Simulation summary

compound & symmetry & functional & result \\
\hline
orthorhombic AsGa2InP2 & No. 44 & GFN1-xTB (tight binding) & conventional cell volume 283.8 Å³; number of formula units Z 2 \\
rhombohedral InNaSe2 & No. 166 & DFT-PBEsol & cell volume (hexagonal axes, 12 atoms) 285.9 Å³ \\
tetragonal AgGa2LiSe4 & No. 82 & r2SCAN+D3(BJ) & conventional cell volume (Z = 2) 378.2 Å³ \\
monoclinic AlCa2Ge4Sn3 & No. 8 & DFT-PBEsol & unit-cell volume (Z = 2) 488.9 Å³; volume per atom 24.45 Å³ \\